Simulation summary

Task: estimate the r²SCAN and r²SCAN+rVV10 result for rhombohedral Al1 Ge1 Se1 (space group R-3m).
Answer: static dielectric constant 9.2

Q: What does r²SCAN+U+rVV10 give for trigonal Cl6 Cr1 Cs1 Sr1 (space group P312)?
A: The electron density of states mass is 9.9 m_e, the effective density of conduction states at 300 K is 7.8e+20 per cm³, the distance to the next conduction band of its spin is 0.00 eV, the distance to the conduction bottom of the other spin is 1.35 eV, the hole mass is 21 m_e and the hole density of states mass is 11 m_e.

Task: estimate the r²SCAN result for orthorhombic Au7 Ga2 Zn2 (space group Imm2).
Answer: formation energy -0.12 eV per atom

Q: What does r²SCAN give for monoclinic Ag2 Ge1 S2 Se2 Sr1 (space group C2)?
A: The highest phonon frequency is 398 cm-1, the highest longitudinal phonon frequency at gamma is 398 cm-1, the mean phonon frequency is 145 cm-1, the Debye temperature of the mean phonon frequency is 278 K, the widest phonon gap is 78 cm-1 and the zero point energy is 26.9 meV/atom.